{"compound": "Pb2B2O5", "space_group": "P-1", "method": "DFT (r2SCAN)", "formation energy per atom [eV/atom]": -2.03}